First-principles data

| Formula | Symmetry | Method | Result | lab value |
|---|---|---|---|---|
| Ba5Bi2OS | P4/mmm | r2SCAN+rVV10 | shear modulus 22.2 GPa; Young's modulus E 55.6 GPa; Poisson ratio 0.25; ρ_calc 5.77 g/cm³; bulk modulus (K) 37.4 GPa; universal anisotropic index 0.10 | - |
| DyAl3 | R-3m | r2SCAN meta-GGA | shear modulus 57.3 GPa; Young's modulus E 138 GPa; Poisson ratio 0.21; ρ_calc 5.27 g/cm³; bulk modulus (K) 77.5 GPa; universal anisotropic index 0.37 | DyAl3 (phase not stated): density = 5.267 g/cm³ (X-ray density) |
| Cu3MgFe2O8 | C2/m | r2SCAN+U | shear modulus 70 GPa; Young's modulus E 185 GPa | - |
| HgBe4Te4S | R3m | r2SCAN meta-GGA | shear modulus 35 GPa; Young's modulus E 87 GPa | - |
| MnTiN2 | I41/amd | r2SCAN meta-GGA | shear modulus 141 GPa; Young's modulus E 347 GPa; Poisson ratio 0.24; ρ_calc 5.68 g/cm³; bulk modulus (K) 210 GPa; universal anisotropic index 0.46 | - |
| BiS | Cm | r2SCAN+rVV10 | shear modulus 18.5 GPa; Young's modulus E 46.8 GPa; Poisson ratio 0.26; ρ_calc 7.30 g/cm³; bulk modulus (K) 26.0 GPa; universal anisotropic index 2.3 | BiS (phase not stated): density = 7.7 g/cm³ |
| Fe3Zn4 | P63/m | r2SCAN meta-GGA | shear modulus 55 GPa; Young's modulus E 144 GPa | - |
| In5S7 | C2/m | r2SCAN meta-GGA | shear modulus 22.7 GPa; Young's modulus E 58.1 GPa; Poisson ratio 0.28; ρ_calc 4.83 g/cm³; bulk modulus (K) 34.9 GPa; universal anisotropic index 3.3 | - |
| Y6Pd13Ga4 | Im-3m | r2SCAN meta-GGA | shear modulus 45.2 GPa; Young's modulus E 121 GPa; Poisson ratio 0.34; ρ_calc 8.57 g/cm³; bulk modulus (K) 125 GPa; universal anisotropic index 0.53 | - |
| YCoBN | P4/nmm | r2SCAN meta-GGA | shear modulus 119 GPa; Young's modulus E 300 GPa; Poisson ratio 0.26; ρ_calc 6.40 g/cm³; bulk modulus (K) 207 GPa; universal anisotropic index 0.15 | - |
| Sc5Co2Ir | I4/mcm | r2SCAN meta-GGA | shear modulus 23.8 GPa; Young's modulus E 66.0 GPa; Poisson ratio 0.39; ρ_calc 6.03 g/cm³; bulk modulus (K) 97.4 GPa; universal anisotropic index 0.06 | - |
| CuCo4GaS8 | F-43m | r2SCAN meta-GGA | shear modulus 65.6 GPa; Young's modulus E 166 GPa; Poisson ratio 0.27; ρ_calc 4.79 g/cm³; bulk modulus (K) 120 GPa; universal anisotropic index 0.12 | - |
| Sr2Mg2Al15 | R-3m | r2SCAN meta-GGA | shear modulus 31.7 GPa; Young's modulus E 81.9 GPa; Poisson ratio 0.29; ρ_calc 2.83 g/cm³; bulk modulus (K) 65.1 GPa; universal anisotropic index 0.28 | - |
| Co3Ir | Pmm2 | r2SCAN meta-GGA | shear modulus 93.9 GPa; Young's modulus E 248 GPa; Poisson ratio 0.32; ρ_calc 13 g/cm³; bulk modulus (K) 222 GPa; universal anisotropic index 0.87 | - |
| PuBr3-type DyCl3 | - | r2SCAN+rVV10 | shear modulus 18.7 GPa; Young's modulus E 47.0 GPa; Poisson ratio 0.26; ρ_calc 4.76 g/cm³; bulk modulus (K) 25.2 GPa; universal anisotropic index 2.3 | DyCl3 (C2/m): density = 3.67 g/cm³ (273 K) |
| Li2Te2O5 | P21/c | r2SCAN+rVV10 | shear modulus 26.6 GPa; Young's modulus E 63.2 GPa; Poisson ratio 0.19; ρ_calc 4.77 g/cm³; bulk modulus (K) 28.1 GPa; universal anisotropic index 3.4 | - |